Computed values

Within r2SCAN+U, Hg2CeRbI8 (P-1) is found to have an energy of formation of -1.01 eV/atom.
HoTiSi (P4/nmm) was studied in r2SCAN, where its colour CIELAB (L*) equals 75, its colour CIELAB (a*) equals 2, its colour CIELAB (b*) equals -4 and its colour CIELAB (C*) equals 4.
UBeCsN3 (P21/m) was studied in r2SCAN shifted to the HSE06 gap, where its refractive index at long wavelengths equals 2.36, its electronic permittivity equals 5.59, its refractive index at 589 nm equals 2.52, its birefringence at long wavelengths equals 0.466, its birefringence at 589 nm equals 0.579 and its Abbe number equals 9.7.
Within r2SCAN+U+rVV10, MnAgTlBr4 (P21/m) is found to have a quadrupole coupling size (Mn) of 20.8 MHz and a highest NQR line (Mn) of 5.67 MHz.
WNa5O4N (Cmc21) was studied in r2SCAN, where its distance to the next valence band equals 0.00 eV.
CrHI4 (C2/c) was studied in r2SCAN+U+rVV10, where its mean field temperature equals 103 K, its Curie Weiss temperature equals 103 K and its magnon bandwidth equals 34 meV.
Within r2SCAN+rVV10 shifted to the HSE06 gap, SnMgRb2Se4 (I-42m) is found to have an onset of direct absorption at 1 per μm of 2.98 eV, a calculated onset above band gap of 0.03 eV, an onset of direct absorption at 10 per μm of 3.38 eV, a direct absorption at 589 nm of 0.00 per μm and an efficiency of an ideal solar cell 0.5 μm thick by direct absorption of 4.7 %.
Within r2SCAN, CrEuTeO6 (P-31c) (at 600 K) is found to have a lattice thermal conductivity of 4.2 W/(m K), an isotopically pure lattice thermal conductivity of 4.2 W/(m K), a lattice thermal conductivity in 100 nm grains of 3.4 W/(m K), a lattice thermal diffusivity of 1.4 mm²/s, an isochoric heat capacity of 2.98 MJ/(m³ K) and a heat capacity weighted anharmonic linewidth percent of frequency of 2.2.
Within HSE06, Ba2SrReO6 (R-3) is found to have a calculated least direct gap of 1.41 eV.
Within SevenNet-0 (machine-learned potential), Pt5Hf (Cmmm) is found to have a lowest optical phonon at the zone centre (negative if imaginary) of 43.69 cm⁻¹.
KNdW2O8 (C2/m) was studied in r2SCAN, where its rms displacement at 298 K (K, a) equals 0.105 Å, its rms displacement at 298 K (K, b) equals 0.149 Å, its rms displacement at 298 K (K, c) equals 0.106 Å, its rms displacement at 298 K (Nd, a) equals 0.072 Å, its rms displacement at 298 K (Nd, b) equals 0.069 Å and its rms displacement at 298 K (Nd, c) equals 0.075 Å.
C12H10CrO3S (P21) was studied in r2SCAN+rVV10, where its hole mass (along b) equals 16 m_e and its hole mass (at 4° from the normal to the ab plane) equals 18 m_e.